DFT results

## ZnGa2Se4 (zinc selenogallate) [Fmm2]
DFT-PBEsol results
volume of the conventional unit cell (Z = 4): 657.5 Å³
volume per atom: 23.48 Å³